Computed values

compound, space group, method, result
Pt2Ru, "Cmcm, No. 63", r²SCAN, abs(m_spin) on Ru (SOC) 0.74 Bohr magnetons
PaLa2Cs2S6, "C2/m, No. 12", r²SCAN+rVV10, abs(m_spin) on Pa (SOC) 0.81 Bohr magnetons; net spin moment with SOC 0.93 μB per formula unit
Li2PuO4, Pnma, r²SCAN+U, abs(m_spin) on Pu (SOC) 1.73 Bohr magnetons; net spin moment with SOC 1.89 μB per formula unit
Ba2AlUO6, Fm-3m, r²SCAN+U, abs(m_spin) on U (SOC) 0.83 Bohr magnetons
VSnLi2Br6, "R3, No. 146", r²SCAN+U+rVV10, abs(m_spin) on V (SOC) 2.58 Bohr magnetons
AuGdOSe, "Cmme, No. 67", r²SCAN, abs(m_spin) on Gd (SOC) 6.83 Bohr magnetons
PaLaLi2Te4, "P2/m, No. 10", r²SCAN+rVV10, abs(m_spin) on Pa (SOC) 1.31 Bohr magnetons
CeTlP2Se6, "P21/c, No. 14", r²SCAN+rVV10, abs(m_spin) on Ce (SOC) 1.00 Bohr magnetons; net spin moment with SOC 0.99 μB per formula unit
UAgYS4, "Imma, No. 74", r²SCAN+rVV10, abs(m_spin) on U (SOC) 1.78 Bohr magnetons; net spin moment with SOC 1.90 μB per formula unit
IrMgBa2O6, "Fm-3m, No. 225", r²SCAN, abs(m_spin) on Ir (SOC) 1.03 Bohr magnetons; abs(m_spin) on O (SOC) 0.17 Bohr magnetons
PuIn2KBr6, "R3, No. 146", r²SCAN+rVV10, abs(m_spin) on Pu (SOC) 4.63 Bohr magnetons; net spin moment with SOC 4.86 μB per formula unit
NpBi2Tl3Se6, "C2/m, No. 12", r²SCAN+rVV10, abs(m_spin) on Np (SOC) 3.54 Bohr magnetons